Q: What does DFT (r2SCAN) give for hexagonal Zr5Al4 in P63/mcm?
A: The cell volume V is 357.5 Å³ and the number of atoms in the cell is 18.

Q: What does DFT-PBE give for tetragonal W3Ru4SnB2 in P4/mbm?
A: The unit cell volume is 271.2 Å³, the number of formula units Z is 2 and the volume per atom is 13.56 Å³.

Q: What does DFT-PBEsol give for rhombohedral IrNi2Cu2 in R-3m?
A: The volume of the unit cell (hexagonal axes) is 176.2 Å³, the number of formula units Z is 3 and the volume per atom is 11.75 Å³.

Task: estimate the DFT-PBEsol result for monoclinic YScGe2O7 in C2.
Answer: cell volume (22 atoms) 287.0 Å³ and volume per atom 13.05 Å³